Computed values

Calculations on PtNiGeSi (Pmn21) with HSEsol+SOC yield a volume of the conventional unit cell of 110.5 Å³ and a number of atoms in the cell of 8. Calculations on Al2MoNi (Cmmm) with SG4 yield a conventional cell volume (8 atoms) of 106.6 Å³.